CuRhGeS4 [Imma] was studied in r2SCAN, where its B0 equals 106 GPa.
Rb4CeSc3Te8 [R-3m] was studied in r2SCAN+rVV10, where its opposite-spin valence band edge below the VBM equals 0.69 eV and its fully spin-polarised energy range at the bottom of the conduction band equals 0.02 eV.
Within r2SCAN, MgNi6Ge6 [P6/mmm] is found to have an interband ε2 at 3 eV of 13 and an interband ε2 at 5 eV of 14.
Gd3PdAl3Ge2 [P-62m] was studied in r2SCAN, where its total magnetic moment per atom equals 0.00 Bohr magnetons per atom.